Simulation summary

r²SCAN run on tetragonal Ti2TaZn [#123] finished: energy above the ground-state hull = 41 meV atom⁻¹, atomisation energy per atom = 4.80 eV/atom, density of states at the Fermi energy = 0.71 per eV per atom, unrenormalized Sommerfeld coefficient γ_0 = 6.72 mJ/(mol K²), mass density = 8.46 g/cc, formation energy per atom including spin-orbit coupling = -0.099 eV/atom
r²SCAN run on monoclinic Ba2Au3In2 [#12] finished: energy above the ground-state hull = 91 meV atom⁻¹, atomisation energy per atom = 3.37 eV/atom, density of states at the Fermi energy = 0.43 per eV per atom, unrenormalized Sommerfeld coefficient γ_0 = 7.14 mJ/(mol K²), mass density = 8.44 g/cc, formation energy per atom including spin-orbit coupling = -0.638 eV/atom
r²SCAN run on monoclinic HfTi2Se4 [#12] finished: energy above the ground-state hull = 40 meV atom⁻¹, atomisation energy per atom = 5.05 eV/atom, density of states at the Fermi energy = 0.35 per eV per atom, unrenormalized Sommerfeld coefficient γ_0 = 5.81 mJ/(mol K²), mass density = 6.64 g/cc, formation energy per atom including spin-orbit coupling = -1.356 eV/atom
r²SCAN run on monoclinic TiPtZn2 [#11] finished: energy above the ground-state hull = 22 meV atom⁻¹, atomisation energy per atom = 3.91 eV/atom, density of states at the Fermi energy = 0.39 per eV per atom, unrenormalized Sommerfeld coefficient γ_0 = 3.64 mJ/(mol K²), mass density = 10.48 g/cc, formation energy per atom including spin-orbit coupling = -0.581 eV/atom
r²SCAN run on orthorhombic FeRuIr4 [#36] finished: energy above the ground-state hull = 71 meV atom⁻¹, atomisation energy per atom = 6.60 eV/atom, density of states at the Fermi energy = 0.86 per eV per atom, unrenormalized Sommerfeld coefficient γ_0 = 12.12 mJ/(mol K²), mass density = 18.55 g/cc, formation energy per atom including spin-orbit coupling = -0.032 eV/atom
r²SCAN run on Sr2Pt3ZnSi4 [P-4m2] finished: energy above the ground-state hull = 9 meV atom⁻¹, atomisation energy per atom = 4.92 eV/atom, density of states at the Fermi energy = 0.36 per eV per atom, unrenormalized Sommerfeld coefficient γ_0 = 8.6 mJ/(mol K²), mass density = 8.47 g/cc, formation energy per atom including spin-orbit coupling = -0.833 eV/atom
r²SCAN run on tetragonal Ba3Mn2S7 [#139] finished: energy above the ground-state hull = 80 meV atom⁻¹, atomisation energy per atom = 4.34 eV/atom, density of states at the Fermi energy = 0.38 per eV per atom, unrenormalized Sommerfeld coefficient γ_0 = 10.9 mJ/(mol K²), mass density = 4.36 g/cc
r²SCAN run on hexagonal MnFe3 [#187] finished: energy above the ground-state hull = 193 meV atom⁻¹, atomisation energy per atom = 4.11 eV/atom, density of states at the Fermi energy = 0.81 per eV per atom, unrenormalized Sommerfeld coefficient γ_0 = 7.64 mJ/(mol K²), mass density = 7.17 g/cc
r²SCAN run on tetragonal CrPdAl2 [#123] finished: energy above the ground-state hull = 59 meV atom⁻¹, atomisation energy per atom = 4.21 eV/atom, density of states at the Fermi energy = 0.25 per eV per atom, unrenormalized Sommerfeld coefficient γ_0 = 2.40 mJ/(mol K²), mass density = 6.10 g/cc
r²SCAN run on monoclinic SrLaGa2 [#11] finished: energy above the ground-state hull = 20 meV atom⁻¹, atomisation energy per atom = 3.45 eV/atom, density of states at the Fermi energy = 0.48 per eV per atom, unrenormalized Sommerfeld coefficient γ_0 = 4.56 mJ/(mol K²), mass density = 5.13 g/cc
r2SCAN+rVV10 run on hexagonal BiNb3Te3 [#176] finished: energy above the ground-state hull = 54 meV atom⁻¹, atomisation energy per atom = 4.72 eV/atom, density of states at the Fermi energy = 0.36 per eV per atom, unrenormalized Sommerfeld coefficient γ_0 = 6.02 mJ/(mol K²), mass density = 7.84 g/cc, formation energy per atom including spin-orbit coupling = -0.383 eV/atom
r²SCAN run on monoclinic Zr2NiRh [#11] finished: energy above the ground-state hull = 12 meV atom⁻¹, atomisation energy per atom = 6.02 eV/atom, density of states at the Fermi energy = 0.76 per eV per atom, unrenormalized Sommerfeld coefficient γ_0 = 7.12 mJ/(mol K²), mass density = 8.23 g/cc